Computed values

formula, space group, theory, remark, result
Y2Zr5O13, "P1, #1", r2SCAN, -, unit cell volume 241.4 Å³; number of formula units Z 1; volume per atom 12.07 Å³
InGaN2, P-3m1, PBEsol, -, unit cell volume (8 atoms) 104.4 Å³
ScPS4, "P-1, #2", HSE06+D3, -, unit cell volume (12 atoms) 269.8 Å³
YCd2AsO6, "R3, #146", SevenNet-l3i5+D3(BJ) (machine-learned potential), -, unit cell volume (hexagonal axes) 373.7 Å³; number of formula units Z 3
Li2SiO3, "Cmc21, #36", r2SCAN, -, unit cell volume (Z = 4) 233.0 Å³; volume per atom 9.708 Å³
Rh3Zn2Si, "P-3m1, #164", r2SCAN, -, unit cell volume (6 atoms) 77.52 Å³
CaAuHg3, "I4mm, #107", HSE06, -, unit cell volume 250.4 Å³; number of atoms in the cell 10; volume per atom 25.04 Å³
CoAu5, "C2/m, #12", PBEsol, -, unit cell volume (Z = 2) 192.3 Å³
MgMn2Ge, Cmcm, r2SCAN, -, unit cell volume (16 atoms) 252.2 Å³
BSb, F-43m, PET-OMAD-S (machine-learned potential), -, unit cell volume 142.5 Å³; number of formula units Z 4
Rb2MgSnF6, "Fm-3m, #225", r2SCAN, -, unit cell volume 662.0 Å³; number of formula units Z 4; volume per atom 16.55 Å³
Ruddlesden-Popper Sr2TiO4, "I4/mmm, #139", r2SCAN, -, unit cell volume (14 atoms) 191.3 Å³; volume per atom 13.66 Å³
VNi, P21/m, HSE12s, -, unit cell volume (4 atoms) 45.70 Å³
CaCu4P2, "Cmmm, #65", PBEsol, -, unit cell volume (14 atoms) 196.0 Å³
U2Pt2In, "P4/mbm, #127", PBEsol+D3(BJ)-ATM, not the ground state, unit cell volume (10 atoms) 205.2 Å³; volume per atom 20.52 Å³
Ca2CuZn, R3m, HSE06+D3(BJ), -, unit cell volume (hexagonal axes) 317.5 Å³; number of formula units Z 3
Sc2Zr2Ag, "I4/mmm, #139", rev-vdW-DF2, -, unit cell volume 215.7 Å³; number of atoms in the cell 10
rock-salt GeTe, -, optB88-vdW, -, unit cell volume 228.0 Å³; number of atoms in the cell 8
Pb2Mn2Te5, P-3m1, rVV10, -, unit cell volume (Z = 1) 270.0 Å³
LuOsH6, "R-3m, #166", LDA, -, unit cell volume (hexagonal axes) 179.9 Å³; number of atoms in the cell 24
Ba2AgO2Br, "R-3m, #166", PET-OMAD-S (machine-learned potential), -, unit cell volume (hexagonal axes) 477.1 Å³; number of formula units Z 3
Cd6ZnHgSe8, "P1, #1", PBEsol, -, unit cell volume 440.5 Å³; number of atoms in the cell 16
Hf2ZrTiO8, P2, PET-OMat-S (machine-learned potential), -, unit cell volume 163.8 Å³; number of formula units Z 1
rock-salt ZrC, "Fm-3m, #225", rSCAN, -, unit cell volume 104.1 Å³; number of formula units Z 4